| Formula | Space group | Theory | Result |
|---|---|---|---|
| CsScSnI6 | P312 | r2SCAN + spin-orbit coupling | valence spin splitting 180 meV; conduction spin splitting 30 meV |
| C₉H₄N₃OSTl | P2₁/c | r2SCAN + spin-orbit coupling | valence spin splitting 0.00 meV; valence spin splitting coefficient α 0.00 eV Å; conduction spin splitting 0.00 meV; conduction spin splitting coefficient α 0.00 eV Å |
| Ge₄S₆Si | Cc | r2SCAN + spin-orbit coupling | valence spin splitting 23 meV; conduction spin splitting 4 meV |
| AsLa₃O₃ | R-3 | r2SCAN + spin-orbit coupling | valence spin splitting 0.00 meV; valence spin splitting coefficient α 0.00 eV Å; conduction spin splitting 0.00 meV; conduction spin splitting coefficient α 0.00 eV Å |
| AlSe₆Sn₄ | P1 | r2SCAN + spin-orbit coupling | valence spin splitting 97 meV; conduction spin splitting 0.00 meV; conduction spin splitting coefficient α 0.15 eV Å |
| HfSnO4 | Cmmm | r2SCAN + spin-orbit coupling | valence spin splitting 0.00 meV; valence spin splitting coefficient α 0.00 eV Å; conduction spin splitting 0.00 meV; conduction spin splitting coefficient α 0.00 eV Å |
| Cu₂O₁₄Sr₉Zn₄ | C2/m | r2SCAN + spin-orbit coupling | valence spin splitting 0.00 meV; valence spin splitting coefficient α 0.00 eV Å; conduction spin splitting 0.00 meV; conduction spin splitting coefficient α 0.00 eV Å |
| SrTe₂Tl₂ | R-3m | r2SCAN + spin-orbit coupling | valence spin splitting 0.00 meV; valence spin splitting coefficient α 0.00 eV Å; conduction spin splitting 0.00 meV; conduction spin splitting coefficient α 0.00 eV Å |
| C₁₀H₁₀N₄ | P-1 | r2SCAN + spin-orbit coupling | valence spin splitting 0.00 meV; valence spin splitting coefficient α 0.00 eV Å; conduction spin splitting 0.00 meV; conduction spin splitting coefficient α 0.00 eV Å |
| SrCaSb | I4/mmm | r2SCAN + spin-orbit coupling | valence spin splitting 0.00 meV; valence spin splitting coefficient α 0.00 eV Å; conduction spin splitting 0.00 meV; conduction spin splitting coefficient α 0.00 eV Å |
| Li2Ca2P6O18·8H2O | P-1 | r2SCAN + spin-orbit coupling | valence spin splitting 0.00 meV; valence spin splitting coefficient α 0.00 eV Å; conduction spin splitting 0.00 meV; conduction spin splitting coefficient α 0.00 eV Å |
| Br₅Rb₂STa | I4mm | r2SCAN + spin-orbit coupling | valence spin splitting 0.00 meV; conduction spin splitting 0.00 meV |